RhVZr2 in P4/mmm, No. 123 was studied in DFT-r2SCAN, where its lowest zone-center optical phonon frequency (negative if imaginary) equals 118.8 cm⁻¹.
RbCsH4N2 in Pm, No. 6 (-1.5% biaxial strain in the (001) plane) was studied in DFT-r2SCAN, where its lowest zone-center optical phonon frequency (negative if imaginary) equals 39.63 cm⁻¹, its average ε∞ equals 2.700 and its n_avg (long-wavelength limit, mean over directions) equals 1.643.
Li2PbGeS3Se in Cm (+1% biaxial strain in the (010) plane) was studied in DFT-PBEsol, where its lowest zone-center optical phonon frequency (negative if imaginary) equals 24.61 cm⁻¹, its average ε∞ equals 8.281 and its n_avg (long-wavelength limit, mean over directions) equals 2.878.
Within PET-OMat-S (machine-learned potential), Pd4Zn5 in I4/mmm is found to have a lowest zone-center optical phonon frequency (negative if imaginary) of 30.75 cm⁻¹.
AlAu in Pnma, No. 62 was studied in vdW-DF-C09 (remark: doubtful: it relaxed to a cell whose proportions differ from the given one's by over 8%), where its lowest zone-center optical phonon frequency (negative if imaginary) equals 48.19 cm⁻¹.
Zn2Hg2MgSe5 in I-4m2, No. 119 was studied in DFT-HSE06, where its lowest zone-center optical phonon frequency (negative if imaginary) equals 21.45 cm⁻¹.
Within optPBE-vdW, Zr2S in P63/mmc, No. 194 is found to have a lowest zone-center optical phonon frequency (negative if imaginary) of 84.28 cm⁻¹.
Within vdW-DF2, AuLaOS in Cmme, No. 67 is found to have a lowest zone-center optical phonon frequency (negative if imaginary) of 32.64 cm⁻¹.
Zr3Te5Se in R3 was studied in BEEF-vdW, where its lowest zone-center optical phonon frequency (negative if imaginary) equals 62.72 cm⁻¹.
Within DFT-HSE06, VCr3B2 in Fmm2 (+1.6% uniaxial strain along [001], other dimensions held) is found to have a lowest zone-center optical phonon frequency (negative if imaginary) of -159.3 cm⁻¹.
Al3Pt5 in Cmmm, No. 65 was studied in DFT-PBEsol, where its lowest zone-center optical phonon frequency (negative if imaginary) equals 44.49 cm⁻¹.
Within DFT-r2SCAN, HgZnO2 in C2/c, No. 15 (-4.5% biaxial strain in the (001) plane) is found to have a lowest zone-center optical phonon frequency (negative if imaginary) of 43.06 cm⁻¹.
AuBiOTe in P4/nmm (on the lattice of AgBiOTe) was studied in MACE-MPA-0 (machine-learned potential), where its lowest zone-center optical phonon frequency (negative if imaginary) equals -25.05 cm⁻¹.
Pb2SrO2I2 in C2/m, No. 12 was studied in r2SCAN+rVV10, where its lowest zone-center optical phonon frequency (negative if imaginary) equals 40.53 cm⁻¹.
Within DFT-PBEsol, SrBaTe2 in R-3m, No. 166 (+1.5% uniaxial strain along [11-20]) is found to have a lowest zone-center optical phonon frequency (negative if imaginary) of 79.04 cm⁻¹, an average ε∞ of 6.250 and a n_avg (long-wavelength limit, mean over directions) of 2.500.
SrGeF6 in R-3m, No. 166 was studied in DFT-PBEsol, where its lowest zone-center optical phonon frequency (negative if imaginary) equals 24.06 cm⁻¹.
Within DFT-r2SCAN, Ga2In3ScN6 in P3m1, No. 156 is found to have a lowest zone-center optical phonon frequency (negative if imaginary) of 50.36 cm⁻¹.
Ag3Li in Pm-3m, No. 221 (on the lattice of PtAg3) was studied in DFT-r2SCAN, where its lowest zone-center optical phonon frequency (negative if imaginary) equals 103.4 cm⁻¹.
Within DFT-r2SCAN, ZnPbSeTe in Cc, No. 9 (on the lattice of CdZnSeTe) is found to have a lowest zone-center optical phonon frequency (negative if imaginary) of 28.03 cm⁻¹.
Within PET-OMat-S (machine-learned potential), YScGa2N4 in P4/mmm is found to have a lowest zone-center optical phonon frequency (negative if imaginary) of -187.7 cm⁻¹.
NiAs-type MgTe in P63/mmc, No. 194 (+1.5% shear strain between [1-100] and [11-20]) was studied in DFT (LDA), where its lowest zone-center optical phonon frequency (negative if imaginary) equals 95.53 cm⁻¹, its average ε∞ equals 9.110 and its n_avg (long-wavelength limit, mean over directions) equals 3.018.
Na3TeF in Pm-3m, No. 221 was studied in DFT (LDA), where its lowest zone-center optical phonon frequency (negative if imaginary) equals 115.7 cm⁻¹, its average ε∞ equals 4.271, its n_avg (long-wavelength limit, mean over directions) equals 2.067 and its optical birefringence (extraordinary minus ordinary) equals 0.000.
Within HSEsol, SnAs3 in Pmm2, No. 25 is found to have a lowest zone-center optical phonon frequency (negative if imaginary) of -114.5 cm⁻¹.
Within DFT-PBEsol, VRbBr6 in C2/m, No. 12 (on the lattice of CsVBr6) is found to have a lowest zone-center optical phonon frequency (negative if imaginary) of 21.17 cm⁻¹.
BiNaRbKF6 in F-43m, No. 216 (on the lattice of KRbNaInF6) was studied in DFT-HSE06, where its lowest zone-center optical phonon frequency (negative if imaginary) equals -107.4 cm⁻¹.
Nb2C in P-3m1, No. 164 (+2.4% biaxial strain in the (10-10) plane) was studied in DFT-PBEsol, where its lowest zone-center optical phonon frequency (negative if imaginary) equals 159.4 cm⁻¹.
Within DFT-PBEsol, TiCaK2S4 in P2/m, No. 10 is found to have a lowest zone-center optical phonon frequency (negative if imaginary) of -139.8 cm⁻¹.
Within PET-OMAD-S (machine-learned potential), Al2Ga5InAs8 in R3m, No. 160 is found to have a lowest zone-center optical phonon frequency (negative if imaginary) of 27.01 cm⁻¹.
SnSiC in Imm2, No. 44 (on the lattice of GeSiC) was studied in DFT-r2SCAN, where its lowest zone-center optical phonon frequency (negative if imaginary) equals 57.07 cm⁻¹.
Within SevenNet-0 (machine-learned potential), Bi3GaHf2 in P-4m2, No. 115 (at 3 GPa) is found to have a lowest zone-center optical phonon frequency (negative if imaginary) of 32.71 cm⁻¹.
Within PET-OMAD-S (machine-learned potential), Al3V2 in C2/m, No. 12 (+2% uniaxial strain along [001], other dimensions held) is found to have a lowest zone-center optical phonon frequency (negative if imaginary) of 192.2 cm⁻¹.
BiCoSe in Pmn21, No. 31 (on the lattice of CoBiTe) was studied in DFT-PBEsol, where its lowest zone-center optical phonon frequency (negative if imaginary) equals 72.58 cm⁻¹.